Computed values

Crystal  Space group  Method  Remark  Result
Zr3MnFe8  R3m, no. 160  r²SCAN  -  M_tot 18.86 μB per formula unit
Sc3NbP4  P63/mmc, no. 194  GGA-PBEsol  -  net moment 0.00 μB/formula unit
LiTi3O4  Pm-3m, no. 221  r²SCAN  -  magnetic moment 0.58 μB/formula unit
CuMg30BSe32  C2, no. 5  HSEsol  -  net moment per formula unit 0.00 μB
La2CoGaO6  R-3, no. 148  r2SCANh  -  total spin moment 0.00 μB/formula unit
Sc2V  P-6m2  r²SCAN  another spin order may be lower  total magnetic moment 0.92 μB/formula unit
Zr2Mn5Sn3  I4/mmm  r²SCAN  the magnetic order is undecided  total magnetic moment 0.00 μB per formula unit
BaMnIrAs2  I-4m2, no. 119  r²SCAN  not the ground state  total magnetic moment 3.15 μB per formula unit
CaMg5Ta2O2N6  P4bm, no. 100  r²SCAN  -  total magnetic moment 0.00 μB/formula unit
rock-salt indium monoselenide  -  r2SCAN+rVV10  -  total magnetic moment per formula unit 0.00 μB
ReTiS2Se2  P3m1  rev-vdW-DF2  another spin order may be lower  magnetic moment 0.82 μB per formula unit
Zn2MnTa2O8  C2/c, no. 15  r2SCAN+rVV10  -  magnetic moment 0.00 μB/formula unit